r²SCAN gives Ga<sub>2</sub>In<sub>4</sub>Ca (space group Cmmm) a conventional cell volume (14 atoms) of 345.5 Å³ and a volume per atom of 24.68 Å³.
SG4 predicts that CdGa4Sb4Te (space group Cm) has a conventional cell volume (20 atoms) of 589.8 Å³.
r²SCAN+rVV10 predicts that In<sub>2</sub>AgAsS<sub>2</sub> (space group I-4m2) has a conventional cell volume of 306.3 Å³ and a number of formula units Z of 2.
PBEsol predicts that BiTaCaO<sub>6</sub> (space group F-43m) has a conventional cell volume of 516.5 Å³ and a number of formula units Z of 4.
PET-OMat-S (machine-learned potential) predicts that In<sub>4</sub>AsSb<sub>3</sub> (space group P-43m) has a conventional cell volume of 278.0 Å³ and a number of formula units Z of 1.
r²SCAN predicts that Li<sub>2</sub>GeMoO<sub>6</sub> (space group R3) has a conventional cell volume (hexagonal axes) of 282.6 Å³ and a number of atoms in the cell of 30.
EAM (force field) gives W2Mo13 (space group P-1) a conventional cell volume of 235.4 Å³ and a number of formula units Z of 1.
PBE gives Pd (palladium) (space group Fm-3m) a conventional cell volume of 61.91 Å³, a number of atoms in the cell of 4 and a volume per atom of 15.48 Å³.